Calculated properties

crystal, space group, case, method, remark, result
InK11O16P4, P1, -, r2SCAN+rVV10, -, magnetization M 0.00 μB per atom
Ta2NbMo8, C2/m, -, DFT-r2SCAN, -, elastic stiffness C44 88.5 GPa; elastic stiffness C55 97.1 GPa; elastic stiffness C66 91.2 GPa; elastic stiffness C15 -18.0 GPa; elastic stiffness C25 -1.5 GPa; elastic stiffness C35 21.4 GPa
As5Bi3Ge3O24Zn, P3, temperature: 300, Boltzmann equation in the hybrid HSE06, -, "orientationally averaged κph at room temperature from the BTE with HSE06 force constants 4.75 W/m-K; smallest eigenvalue of κ_lat (HSE06, phonon BTE, T = 300 K) 2.18 W/m-K; HSE06 Boltzmann-transport lattice thermal conductivity anisotropy (highest/lowest direction) at room temperature 2.78; mean relative phonon linewidth at room temperature (BTE, HSE06) 1.30 %; relative weight of the Wigner coherence term in κ_lat at room temperature (BTE with the HSE06 hybrid functional) 11.93 %"
K2PuCl5, Pnma, -, r2SCAN+rVV10, -, modulus of the Pu atomic spin moment with SO coupling 4.56 μB; spin contribution to the total magnetic moment with SOC 4.86 μB per formula unit
MgSeF6, P21/c, -, DFT-r2SCAN, -, bulk/shear modulus ratio 0.90; compressional wave velocity 4.39 km s⁻¹; shear-wave speed cs 2.94 km s⁻¹; average speed of sound 3.21 km s⁻¹; Debye characteristic temperature 405 K; minimum lattice thermal conductivity κ_min 1.0 W/m-K
K3Y3TeS8, R-3m, -, DFT-HSE06, -, calculated minimum direct band gap 2.64 eV; calculated energy gap including spin-orbit interaction 2.41 eV; calculated Eg^dir (with SOC) 2.56 eV
KRuH3, P63/mmc, -, DFT-r2SCAN, -, V/N 13.8 Å3/atom
Ho7PtI12, R-3, "(10-10) surface, ending in I over I, I, Ho, I, Ho, I, I, Ho and HoPt, from the bulk band edges", r2SCAN+rVV10, 4f levels left out, surface EA 3.50 eV
Cu6Si2Y, P4/mmm, -, DFT-r2SCAN, -, D_calc 7.04 g/cm^3; ΔE vs. competing phases 40 meV atom⁻¹; cohesive energy per atom 4.40 eV/atom; N(EF) 0.33 per eV per atom
zinc-blende AsB, -, "interstitial Br diffusion, +1 charge state", CCSD(T) embedded in RPA+, "The region's orbitals weren't clearly set apart from the rest in both structures, so the two regions may not be alike; The program warned of embedding_orbital_count_uncertain; this method missed its lab check", activation energy for 3D migration 1.11 eV
SrCu3Ti4O12, Im-3, -, DFT-r2SCAN, -, average frequency weighted by the Sr partial VDOS 171 cm^-1; average frequency weighted by the Cu partial VDOS 203 cm^-1; average frequency weighted by the Ti partial VDOS 273 cm^-1; average frequency weighted by the O partial VDOS 429 cm^-1
K8At5Br3, R-3m, "Ba on K's site, site 6c at 0 0 0.26, in the growth that favours it most", r2SCAN+rVV10 with HSE06 band edges, -, E_form at the VBM (q = +1) -3.37 eV; E_form at the VBM (q = 0) 0.49 eV